Computed values

When ScCoSn (P-62m, no. 189) is calculated with r²SCAN, the Sn 5p electron count per atom (filled states) is 3.1 and the centroid of the occupied Sn 5p PDOS (E_F = 0) is -3.10 eV. When Ba7Nb3O15 (P1) is calculated with r²SCAN, the Ba 5p electron count per atom (filled states) is 5.9, the Ba 5p-band center vs. VBM (occupied states) is -10.73 eV, the Nb 4d electron count per atom (filled states) is 2.6, the Nb 4d-band center vs. VBM (occupied states) is -3.12 eV, the O 2p electron count per atom (filled states) is 5.1 and the O 2p-band center vs. VBM (occupied states) is -1.75 eV. We ran r²SCAN on ordered BaGe1.5Si0.5 (Fmmm, no. 69) and found that its Ba 5p electron count per atom (filled states) is 6.0, its centroid of the occupied Ba 5p PDOS (E_F = 0) is -13.65 eV, its Ge 4s electron count per atom (filled states) is 1.6, its centroid of the occupied Ge 4s PDOS (E_F = 0) is -8.29 eV, its Ge 4p electron count per atom (filled states) is 3.2 and its centroid of the occupied Ge 4p PDOS (E_F = 0) is -2.71 eV. We ran r²SCAN on Ba2GaGe3 (Fmmm, no. 69) and found that its Ge 4s electron count per atom (filled states) is 1.4, its centroid of the occupied Ge 4s PDOS (E_F = 0) is -8.77 eV, its Ge 4p electron count per atom (filled states) is 3.2 and its centroid of the occupied Ge 4p PDOS (E_F = 0) is -2.92 eV. When Ba2Au5Ge2 (P4/mmm, no. 123) is calculated with r²SCAN, the Ba 5p electron count per atom (filled states) is 6.0, the centroid of the occupied Ba 5p PDOS (E_F = 0) is -14.45 eV, the Au 5d electron count per atom (filled states) is 9.7, the centroid of the occupied Au 5d PDOS (E_F = 0) is -4.81 eV, the Ge 4s electron count per atom (filled states) is 1.6 and the centroid of the occupied Ge 4s PDOS (E_F = 0) is -9.41 eV. We ran r2SCAN+rVV10 on Na3Sc3CrTe8 (R-3m, no. 166) and found that its Sc 3d electron count per atom (filled states) is 1.7, its Cr 3d electron count per atom (filled states) is 4.8, its centroid of the occupied Cr 3d PDOS (E_F = 0) is -1.71 eV, its Te 5s electron count per atom (filled states) is 1.8, its centroid of the occupied Te 5s PDOS (E_F = 0) is -10.47 eV and its Te 5p electron count per atom (filled states) is 4.7. When Rb4LiPa3S8 (R-3m, no. 166) is calculated with r2SCAN+rVV10, the Rb 4p electron count per atom (filled states) is 6.0, the centroid of the occupied Rb 4p PDOS (E_F = 0) is -12.59 eV, the Pa 6d electron count per atom (filled states) is 2.5, the Pa 5f electron count per atom (filled states) is 1.8, the centroid of the occupied Pa 5f PDOS (E_F = 0) is -1.40 eV and the S 3p electron count per atom (filled states) is 4.7. We ran r²SCAN on ZrTaMnRu (P4mm, no. 99) and found that its Zr 4d electron count per atom (filled states) is 3.0, its centroid of the occupied Zr 4d PDOS (E_F = 0) is -2.67 eV, its Ta 5d electron count per atom (filled states) is 3.8, its centroid of the occupied Ta 5d PDOS (E_F = 0) is -3.12 eV, its Mn 3d electron count per atom (filled states) is 6.0 and its centroid of the occupied Mn 3d PDOS (E_F = 0) is -1.77 eV.